Computed values

Sr2AgAu3Zn4 in P-4m2, no. 115 / r2SCAN / interband ε2 (0.5 eV) 81 / interband ε2 (0.75 eV) 56 / interband ε2 (1 eV) 32 / interband ε2 (1.25 eV) 30 / interband ε2 (1.5 eV) 22 / interband ε2 (2 eV) 13
Ca3Ir2Zn in R-3c, no. 167 / r2SCAN / interband ε2 (3 eV) 7.7 / interband ε2 (5 eV) 5.9
Sb8S3 in R-3m, no. 166 / r2SCAN+rVV10 / interband ε2 (3 eV) 23 / interband ε2 (5 eV) 6.3
Ca5Hg3 in I4/mcm, no. 140 / r2SCAN / interband ε2 (3 eV) 1.6 / interband ε2 (5 eV) 5.1
ilmenite AgBiO3 / r2SCAN / interband ε2 (0.5 eV) 9.5 / interband ε2 (0.75 eV) 4.9 / interband ε2 (1 eV) 4.5 / interband ε2 (1.25 eV) 5.3 / interband ε2 (1.5 eV) 5.3 / interband ε2 (2 eV) 5.0
CmAuAl4Ge2 in R-3m, no. 166 / r2SCAN / interband ε2 (0.5 eV) 19 / interband ε2 (0.75 eV) 15 / interband ε2 (1 eV) 9.9 / interband ε2 (1.25 eV) 14 / interband ε2 (1.5 eV) 17 / interband ε2 (2 eV) 19
Ta2Nb10InSn3 in Pmmm, no. 47 / r2SCAN / interband ε2 (0.5 eV) 87 / interband ε2 (0.75 eV) 51 / interband ε2 (1 eV) 32 / interband ε2 (1.25 eV) 32 / interband ε2 (1.5 eV) 30 / interband ε2 (2 eV) 25
TiCu4ZnAl2 in I4_1/amd, no. 141 / r2SCAN / interband ε2 (0.5 eV) 58 / interband ε2 (0.75 eV) 49 / interband ε2 (1 eV) 46 / interband ε2 (1.25 eV) 39 / interband ε2 (1.5 eV) 27 / interband ε2 (2 eV) 22
Y2PdZn5 in Cmcm, no. 63 / r2SCAN / interband ε2 (0.5 eV) 99 / interband ε2 (0.75 eV) 81 / interband ε2 (1 eV) 56 / interband ε2 (1.25 eV) 43 / interband ε2 (1.5 eV) 27 / interband ε2 (2 eV) 12
Hf3TiC4 in Cmmm, no. 65 / r2SCAN / interband ε2 (3 eV) 12 / interband ε2 (5 eV) 9.4
NbNiRh in Amm2 / r2SCAN / interband ε2 (3 eV) 29 / interband ε2 (5 eV) 11
Zr4IrCu in Cmmm, no. 65 / r2SCAN / interband ε2 (0.5 eV) 68 / interband ε2 (0.75 eV) 62 / interband ε2 (1 eV) 55 / interband ε2 (1.25 eV) 45 / interband ε2 (1.5 eV) 32 / interband ε2 (2 eV) 27